Calculated properties

MACE-MPA-0 (machine-learned potential) predicts that Rb₂Ga₂PbSn [P4mm, No. 99] has a cell volume (6 atoms) of 208.7 Å³.
rev-vdW-DF2 gives VSe2 [C2/m] a cell volume (Z = 6) of 346.7 Å³.
r²SCAN gives Ta₉O₂₁(AsO₄) [I-4, No. 82] a conventional cell volume (Z = 2) of 943.6 Å³ and a volume per atom of 13.48 Å³.
GGA-PBE gives SnGeSi₂O₈ [P2/m, No. 10] a unit-cell volume of 114.6 Å³ and a number of atoms in the cell of 12.
LDA gives LaCO [C2/m, No. 12] a unit cell volume of 197.4 Å³ and a number of formula units Z of 4.
HSE06+D3 predicts that chalcopyrite InGaP2 [I-42d] has a conventional cell volume (16 atoms) of 353.1 Å³.
GGA-PBEsol gives Li₃Ag₂HgAt₆ [P31m, No. 157] a unit cell volume (Z = 1) of 450.2 Å³ and a volume per atom of 37.52 Å³.
r²SCAN predicts that Sc₃BeC [Pm-3m, No. 221] has a volume of the unit cell (5 atoms) of 88.80 Å³.
GGA-PBEsol gives PtRh₄Ti₅ [P4/mmm, No. 123] a cell volume of 146.7 Å³ and a number of formula units Z of 1.
Hartree-Fock predicts that Li3LuAs2 [C2/m] has a conventional cell volume (12 atoms) of 222.5 Å³.
r²SCAN+SOC gives NbRh₂Cu [P4/mmm, No. 123] a unit-cell volume (Z = 1) of 56.17 Å³.
PET-OMat-S (machine-learned potential) predicts that Pb₂SiGe₃ [P3m1, No. 156] has a volume of the conventional unit cell of 176.5 Å³ and a number of atoms in the cell of 6.
r²SCAN predicts that CaZn₂ [Fd-3m, No. 227] has a unit-cell volume (Z = 8) of 471.1 Å³.
HSE06 gives ZnSn2 [Fm-3m] a unit-cell volume of 303.3 Å³ and a number of atoms in the cell of 12.
r²SCAN predicts that Ti2FeIr2NiAl2 [P-4m2] has a volume of the unit cell (Z = 1) of 106.5 Å³.
r²SCAN gives BaSiN₂ [C2/c, No. 15] a unit-cell volume (Z = 4) of 260.3 Å³.